(0001) Sn3GaI5Cl4 surface (P-3, trigonal) by r2SCAN+rVV10 -> semilocal ionisation potential IP = E_vac − EV 7.45 eV, surface electron affinity χ from a semilocal functional 5.18 eV
Ta3PaK4O12 (Im-3m, cubic) by r²SCAN -> effective mass of electrons 0.79 mₑ
Ca2NCl (R-3m), holes by HSE06 + spin-orbit coupling (remark: The holes are so heavy that they may hop rather than move in bands, which the calculation assumes) -> peak τ-scaled power factor σS²/τ at 300 K 36 ×10¹⁰ W/(m K² s), peak τ-scaled power factor σS²/τ at 600 K 37 ×10¹⁰ W/(m K² s), peak τ-scaled power factor σS²/τ at 900 K 37 ×10¹⁰ W/(m K² s)
Ca3As2P (P-62m) by r2SCAN and r2SCAN+rVV10 -> total (electronic + ionic) dielectric constant 12.6
Ga4SnS7 (Pc), Ga on Sn's site by r2SCAN with HSE06 band edges (remark: further charges may be stable) -> trap level Et − Ev (+/−) 1.46 eV, trap depth Ec − Et (+/−) 1.78 eV
AcCmV2O8 (I-4m2) by r²SCAN -> hole effective mass in the ab plane 6.9 mₑ, effective mass of holes in the c direction 4.1 mₑ
Pb3Pt5 (Cmmm, orthorhombic), at the lattice parameters of Rh5Pb3 by r²SCAN -> wavenumber of the lowest-lying optical phonon at the Brillouin zone centre (negative if imaginary) -40.95 cm^-1
InTeS2 (R-3m, rhombohedral) by TASK -> DOS near EF (about ±0.2 eV) 0.320 states/eV per atom, ⟨vF⟩ 5.651 10⁵ m/s
zinc-blende MgSe (F-43m, cubic), point defect Zn(Mg) by r2SCAN+rVV10 with HSE06 band edges -> 300 K emission peak width (FWHM) for capture of a CBM electron by the +1 charge state 0.40 eV
Y2AuPd3 (P4mm) by SevenNet-0 (machine-learned potential) -> wavenumber of the lowest-lying optical phonon at the Brillouin zone centre (negative if imaginary) 46.59 cm^-1
Pm-3m FeCo (110)/Pm-3m KTaO3 (110) interface by r2SCAN+rVV10 (remark: this method failed a lab check: work of separation) -> ideal work of separation (W_sep) 1.42 J/m2
V2Ca2O7 (C2/m, monoclinic) by PET-OMat-S (machine-learned potential) (remark: without LO-TO splitting) -> highest-frequency Γ mode without LO–TO splitting 898 cm^-1
Zr6Ba2PCl17 (I4/m, tetragonal) by r2SCAN+rVV10 -> EFG Vzz (Ba) -5.68 ×10²¹ V/m², (Vxx − Vyy)/Vzz at the Ba site 0.00, Ba quadrupolar coupling constant CQ (absolute value) 32.4 MHz, highest Ba NQR frequency 16.2 MHz, EFG Vzz (P) 0.31 ×10²¹ V/m², (Vxx − Vyy)/Vzz at the P site 0.00
WO2F (C2/c, monoclinic) by r2SCAN+U -> volume 14.8 Å3/atom
K2NiBr6 (Fm-3m) by r2SCAN+U+rVV10 -> volume-normalised absorption cross-section of a small spherical particle in water over 400–700 nm 14 μm²/μm³, volume-normalised absorption cross-section of a small spherical particle in water over 700–1350 nm 23 μm²/μm³
Ag4Pd (C2/m, monoclinic) by r²SCAN -> calculated energy band gap 0.00 eV